According to DFT-r2SCAN, Sc₁₂Hf₁₁WN₂₄ (space group P3̄m1) (anion: N) has an energy change on hydrolysis to give NH₃ of -1.69 eV per H₂O.